DFT results

* trigonal CoAg₂CuIn₂ (space group P3m1): r2SCAN unit cell volume 101.2 Å³, number of atoms in the cell 6
* orthorhombic La₃Cu (space group Cmcm): PBEsol unit cell volume (16 atoms) 455.9 Å³
* tetragonal ZnVF₄ (space group I4₁md): r2SCAN unit cell volume (Z = 4) 287.0 Å³
* tetragonal MoAl (space group P4/mmm): SCAN unit cell volume 30.12 Å³, number of atoms in the cell 2
* orthorhombic WMo₃N₂ (space group Imm2): r2SCAN unit cell volume 145.6 Å³, number of formula units Z 2, volume per atom 12.14 Å³
* VBr2 (space group P-3m1): LDA (remark: not the ground state) unit cell volume 70.41 Å³, number of formula units Z 1
* rhombohedral AgNaSn₂I₆ (space group R3): WC unit cell volume (hexagonal axes, Z = 3) 1103 Å³, volume per atom 36.77 Å³
* Ga3AlN4 (space group P3m1): r2SCAN unit cell volume 89.42 Å³, number of atoms in the cell 8
* Mn3Ta2O8 (space group I41/a): r²SCAN+U unit cell volume (Z = 8) 1249 Å³
* Hf2Zr2NbC3N2 (space group Imm2): PBEsol unit cell volume (20 atoms) 236.5 Å³, volume per atom 11.82 Å³
* CsAgCl2 (space group Cmcm): revPBE+D3(BJ) unit cell volume (16 atoms) 490.3 Å³
* triclinic Sr₂Ca₃V₃O₁₃ (space group P1): r²SCAN+U unit cell volume 589.7 Å³, number of atoms in the cell 42
* hexagonal lithium antimonide (space group P6₃/mmc): PET-MAD-S 1.6 (machine-learned potential) unit cell volume 156.8 Å³, number of atoms in the cell 8
* Cd2SeTe (space group P-4m2): rSCAN unit cell volume 127.1 Å³, number of formula units Z 1
* tetragonal Ag₂HgSiSe₄ (space group I4̄2m): HISS unit cell volume 410.6 Å³, number of formula units Z 2, volume per atom 25.66 Å³
* orthorhombic LaAgO₃ (space group Ama2): LDA unit cell volume (Z = 4) 284.9 Å³